Computed values

CHGNet 0.3.0 (machine-learned potential) gives orthorhombic FeRuO₄ [Imm2, No. 44] a cell volume of 259.2 Å³ and a number of formula units Z of 4.

N12 predicts that trigonal In₄Al₂NAs₅ [P3m1, No. 156] has a cell volume (Z = 1) of 285.3 Å³.

HSE predicts that NbAgSi2 [P4/nmm] has a cell volume (Z = 2) of 123.6 Å³.

MACE-MPA-0 (machine-learned potential) predicts that monoclinic CaHfCd₄Sb₄ [P2/m, No. 10] (remark: doubtful: it relaxed to a cell whose proportions differ from the given one's by over 8%) has a cell volume of 276.8 Å³ and a number of atoms in the cell of 10.

PET-OMAD-S (machine-learned potential) predicts that cubic Ta₃W₅ [Im3̄m, No. 229] has a cell volume (Z = 2) of 260.9 Å³.

r²SCAN+rVV10 gives orthorhombic HfAsTe [Immm, No. 71] a cell volume of 266.3 Å³ and a number of atoms in the cell of 12.

PET-OMat-S (machine-learned potential) gives orthorhombic ordered PbZr₀.₅Ti₀.₅O₃ [Pmm2, No. 25] a cell volume of 143.5 Å³ and a number of atoms in the cell of 10.

r²SCAN+rVV10 gives orthorhombic tungsten(IV) sulfide (WS₂) [Pnnm, No. 58] a cell volume (Z = 2) of 101.4 Å³.

PET-OMAD-S (machine-learned potential) predicts that tetragonal WAs [P4/nmm, No. 129] has a cell volume of 61.75 Å³, a number of formula units Z of 2 and a volume per atom of 15.44 Å³.

r²SCAN gives cubic Au₂HfAl [Fm3̄m, No. 225] a cell volume (16 atoms) of 283.5 Å³.

MACE-MPA-0 (machine-learned potential) predicts that tetragonal MgAg₄P₂ [P4₂/mnm, No. 136] has a cell volume (Z = 2) of 266.8 Å³ and a volume per atom of 19.05 Å³.

MACE-MPA-0 (a learned potential that was trained on PBE), at its own relaxed structure and not DFT's predicts that sigma-Ta2Al [P42/mnm] has a cell volume of 515.1 Å³ and a number of formula units Z of 10.

GGA-PBEsol predicts that monoclinic Si₅C₇ [Cm, No. 8] has a cell volume (Z = 2) of 250.5 Å³ and a volume per atom of 10.44 Å³.

r²SCAN+rVV10 gives monoclinic SnGeO₂ [Pc, No. 7] a cell volume of 138.2 Å³ and a number of formula units Z of 2.

PET-OMAD-S (machine-learned potential) gives ZrZn2Ga [P4/mmm] a cell volume of 64.33 Å³ and a number of atoms in the cell of 4.

GGA-PBE gives rhombohedral Ca₂CoNi₃ [R3̄m, No. 166] a cell volume (hexagonal axes, Z = 3) of 281.3 Å³ and a volume per atom of 15.63 Å³.